First-principles data

At the r2SCAN+rVV10 level, orthorhombic Cl2 F1 Ga1 (#52) shows a formation energy of -1.83 eV/atom.
According to r2SCAN with HSE06 band edges, the V<sub>3</sub>Pd/H-terminated diamond(110) interface (remark: this method failed its lab check) has an n-type barrier height of 4.81 eV and a p-type barrier height of 0.48 eV.
At the PBEsol+DMFT level, Mg8TiSi3O16 (Pm) shows a maximum PM-phase persistent d-shell moment of 0.000 μ_B and a largest instantaneous d-electron local moment of 1.224 μ_B.
According to r²SCAN, SrN4 (Pnma) has a K<sub>0</sub> of 53 GPa.
According to r²SCAN, tetragonal Ge1 Mn3 N1 (#140) has a real dielectric function ε<sub>1</sub>(633 nm) of 0.15 and an imaginary part of the dielectric function at 633 nm of 19.
According to r²SCAN, monoclinic PdSe<sub>2</sub> (T = 300 K) has a third- to second-order force ratio F<sub>3</sub>/F<sub>2</sub> in percent at classical thermal displacements of 17, a percentage of the inverse lifetime of heat-carrying phonons due to four-phonon collisions of 8 and a percentage contribution of tunneling to thermal conductivity of 1.
At the r²SCAN level, monoclinic Mo2 V1(001) (#12) (13.1-Å-thick slab) shows a vacuum work function of 4.59 eV.
According to LDA, orthorhombic C1 K1 N1 (#62) has an average ε<sub>∞</sub> of 1.584 and a long-wavelength refractive index n<sub>∞</sub> averaged over polarisation directions of 1.259. As measured, C1 K1 N1 (Fm-3m) has a refractive index of 1.41 (single crystal, at 589 nm, 298 K).
According to r²SCAN, cubic Fe3 N1 Ta3 (#227) has a volume of 13.2 Å3/atom.
According to r²SCAN, tetragonal Cu1 La1 O1 P1 (#129) has a reflectance dip wavelength of 450 nm and a reflectance at the local minimum of the reflection spectrum of 23 %.
At the r2SCAN+rVV10 level, triclinic C<sub>30</sub>H<sub>28</sub>CuN<sub>8</sub>O<sub>6</sub>S<sub>2</sub>(010) (#2) (top layer S, then H, from the bulk band edges) shows a surface ionization energy of 5.88 eV.
According to r²SCAN, Mg5GaSn6 (Cmmm) has an electronic density of states at the Fermi level N(E<sub>F</sub>) of 0.38 per eV per atom.
According to r²SCAN, MnIr5Al4 (P4/mmm) has a calculated E<sub>gap</sub> with SO coupling of 0.00 eV.
At the r2SCAN+rVV10 level, monoclinic Au1 Co1 Te4 (#12) shows a N(E<sub>F</sub>) including spin-orbit coupling of 0.37 per eV per atom.
At the r2SCAN+rVV10 level, tetragonal I1 K2 Na1 O1 (#123) shows a magnitude of the Na quadrupole coupling constant of 12.5 MHz, a highest NQR transition frequency for Na of 6.23 MHz, a V<sub>zz</sub> at the O nucleus of 2.86 ×10²¹ V/m², a η<sub>Q</sub>(O) of 0.00, a magnitude of the O quadrupole coupling constant of 1.77 MHz and a highest NQR transition frequency for O of 0.532 MHz.
At the r2SCAN+U level, monoclinic Ca3 O14 Si4 V2 (#15) shows a ρ<sub>calc</sub> of 3.43 g cm⁻³ and an E<sub>compound</sub> − E<sub>competing</sub> phases of 44 meV per atom.
At the r2SCAN+rVV10 level, glassy 75HfO<sub>2</sub>-25Y<sub>2</sub>O<sub>3</sub> (mol%) (remark: a learned potential made the glass) shows a minimum thermal conductivity κ<sub>min</sub> at 300 K from the Cahill model of 0.89 W/mK, a high-temperature minimum thermal conductivity (Cahill model) of 0.98 W/mK, a compressional wave velocity of 4.84 km/s and a shear wave speed of 2.44 km/s.
At the r²SCAN level, amorphous Co41B24Zr20Fe15 (remark: a learned potential made the glass) shows a specific heat capacity in the harmonic approximation at 100 K of 0.215 J g⁻¹ K⁻¹, a specific heat capacity in the harmonic approximation at 150 K of 0.297 J g⁻¹ K⁻¹, a specific heat capacity in the harmonic approximation at 200 K of 0.347 J g⁻¹ K⁻¹, a specific heat capacity in the harmonic approximation at 250 K of 0.379 J g⁻¹ K⁻¹, a specific heat capacity in the harmonic approximation at 300 K of 0.400 J g⁻¹ K⁻¹ and a specific heat capacity in the harmonic approximation at 400 K of 0.426 J g⁻¹ K⁻¹.
According to r²SCAN, cubic Co7 Zn1 (#225) has an ε<sub>2</sub> at 3 eV excluding the intraband (Drude) term of 16 and an ε<sub>2</sub> at 5 eV excluding the intraband (Drude) term of 5.0.
At the r²SCAN level, cubic Co4 Na3 Sn13(211) (#223) (non-spin-polarized) shows an E<sub>surf</sub> of 0.74 J/m2.
At the r²SCAN level, Mg3PtO2(BO3)2 (C2/m) shows a wavenumber ν̃ of the most intense IR line of 1423 cm^-1, an intensity of the strongest infrared line of 2184 km/mol, an infrared intensity sum of 9694 km/mol and a maximum polar LO phonon wavenumber of 1504 cm^-1.
According to r²SCAN, diffusion of interstitial Br in Ga1 Sb1 (charge state +1) (remark: The final single points moved r2SCAN's barrier by -0.14 eV, so it depends on the k-points, or on which electronic state a run finds) has a barrier to long-range migration in three dimensions of 1.20 eV.
According to r²SCAN, tetragonal Ir3 Mg1 V2 (#123) has a worst-axis ρ<sub>0λ</sub> of 18.6 ×10⁻¹⁶ Ω m².
According to r²SCAN, orthorhombic U has a shear modulus G of 122 GPa and a Young's modulus (Y) of 292 GPa. In the lab, it shows a shear modulus of 86 GPa (298 K) and a Young's modulus of 207 GPa (polycrystal, 298 K, annealed).